Q: What does MACE-MPA-0 (machine-learned potential) give for Zr6PtAg in Pm-3?
A: The lowest zone-centre optic mode frequency (negative when imaginary) is 61.39 cm-1.

Task: estimate the HSE06 hybrid DFT result for PdTe2 in P-3m1.
Answer: lowest zone-centre optic mode frequency (negative when imaginary) 63.64 cm-1